Calculated properties

Calculations on BeZrF6 in Fm-3m with PBE yield a volume of the conventional unit cell (32 atoms) of 435.8 Å³ and a volume per atom of 13.62 Å³.
With PET-OMAD-S (machine-learned potential), we obtain for CsPbBr2Cl in P4/mmm a unit cell volume of 193.8 Å³ and a number of atoms in the cell of 5.
Calculations on Cs2Na2HgAs2 in R-3m with PET-OMat-S+D3(BJ) (machine-learned potential) yield a volume of the unit cell (hexagonal axes) of 783.0 Å³ and a number of atoms in the cell of 21.
With OFR2, we obtain for MgMn4Sn in F-43m a unit-cell volume (Z = 4) of 311.1 Å³.
Calculations on Si-I with LDA yield a conventional cell volume (8 atoms) of 156.6 Å³ and a volume per atom of 19.57 Å³.
Calculations on VRh6Zn5 in Cmmm with r2SCAN yield a unit cell volume (24 atoms) of 318.7 Å³ and a volume per atom of 13.28 Å³.
Calculations on ZnSc2O4 in Fd-3m with r²SCAN+rVV10 yield a cell volume (56 atoms) of 659.1 Å³.
Calculations on InGaAs2 in Pmn21 with PBEsol yield a volume of the conventional unit cell (8 atoms) of 202.9 Å³.
With r²SCAN+rVV10, we obtain for Fe(SCN)2 in C2/m a cell volume (14 atoms) of 229.7 Å³.
With r²SCAN+D4, we obtain for Ga5AlSb6 in P3m1 a cell volume V (Z = 1) of 342.7 Å³.
With PET-MAD-S 1.6+D3(BJ) (machine-learned potential), we obtain for RaSnH6 in R-3 a conventional cell volume (hexagonal axes, 24 atoms) of 334.8 Å³.
With MS2, we obtain for MgAuGa in F-43m a cell volume of 236.7 Å³ and a number of atoms in the cell of 12.
With r2SCAN, we obtain for RuNiSi4 in P4/mmm a unit cell volume (Z = 1) of 83.18 Å³.
With PBEsol+SOC, we obtain for Ga4AlN4As in Imm2 a volume of the conventional unit cell of 259.9 Å³, a number of formula units Z of 2 and a volume per atom of 13.00 Å³.
Calculations on MgS in P42/mnm with HSE06 yield a volume of the conventional unit cell of 189.1 Å³ and a number of formula units Z of 4.
With r²SCAN+rVV10, we obtain for AsO2 in Pnma a volume of the unit cell of 321.6 Å³, a number of formula units Z of 8 and a volume per atom of 13.40 Å³.
With LAK, we obtain for rock-salt ScN a unit cell volume of 92.97 Å³ and a number of formula units Z of 4.
With r2SCAN, we obtain for Y3PdNiCuGa3 in P-6 a volume of the conventional unit cell (9 atoms) of 167.6 Å³ and a volume per atom of 18.62 Å³.
Calculations on AgMo3 in Pm-3m with r²SCAN+rVV10 yield a unit cell volume (4 atoms) of 62.56 Å³ and a volume per atom of 15.64 Å³.
With r²SCAN+D3(BJ)-ATM, we obtain for YHOS in P21/m a unit cell volume (Z = 2) of 122.7 Å³.
With r2SCAN, we obtain for BaLaO in P4/nmm a cell volume (Z = 2) of 234.2 Å³.
Calculations on K2BaCdAs2 in Pmc21 with r2SCAN yield a unit-cell volume of 369.4 Å³ and a number of formula units Z of 2.
With r²SCAN+rVV10, we obtain for Ga2Al7As9 in P63cm a unit cell volume (36 atoms) of 816.1 Å³ and a volume per atom of 22.67 Å³.
Calculations on LiAgSe in Cmme with SCAN yield a unit cell volume of 257.1 Å³ and a number of atoms in the cell of 12.